DFT results

Calculations on CoO6Sr2V (No. 8) with PBE+U yield a cell volume V (20 atoms) of 240.2 Å³. With r²SCAN+D3(BJ), we obtain for o-PSi a cell volume V of 981.9 Å³ and a number of atoms in the cell of 48. Calculations on Ba16InAl7TaSb7S40 (Cm) with HSEsol yield a cell volume V of 3832 Å³ and a number of formula units Z of 2. Calculations on Cl6Cu2NaSc (No. 148) with BEEF-vdW yield a cell volume V (hexagonal axes) of 728.3 Å³ and a number of atoms in the cell of 30. With r2SCAN, we obtain for Ni2PtRu6 (No. 164) a cell volume V of 119.0 Å³ and a number of atoms in the cell of 9. With PBEsol, we obtain for I4Li2NaTl (No. 65) a cell volume V of 520.4 Å³ and a number of formula units Z of 2. Calculations on C3NbZr2 (No. 71) with PET-MAD-S 1.6 (machine-learned potential) yield a cell volume V of 148.5 Å³ and a number of formula units Z of 2. With EAM (force field), we obtain for Ti2CoCu (P4mm) a cell volume V (4 atoms) of 58.02 Å³ and a volume per atom of 14.51 Å³. With HSE06, we obtain for rock-salt MgSe (Fm-3m) a cell volume V (Z = 4) of 163.2 Å³. With r2SCAN, we obtain for LaNiAg (Cmcm) a cell volume V of 255.0 Å³ and a number of formula units Z of 4. Calculations on K2HgI2F2 (I4/mmm) with optB86b-vdW yield a cell volume V (Z = 2) of 390.3 Å³. Calculations on ReTi5V2 (No. 139) with r2SCAN yield a cell volume V of 254.9 Å³, a number of formula units Z of 2 and a volume per atom of 15.93 Å³. Calculations on AlO4Sr2 (No. 139) with WC yield a cell volume V of 177.8 Å³ and a number of formula units Z of 2. With LAK, we obtain for cubic spinel Ge3N4 a cell volume V of 569.0 Å³ and a number of atoms in the cell of 56. Calculations on O12Pb4SnTi2Zr (No. 42) with HSE06 yield a cell volume V (Z = 4) of 1076 Å³. Calculations on B1 SeSr with PBE yield a cell volume V of 250.4 Å³, a number of formula units Z of 4 and a volume per atom of 31.30 Å³.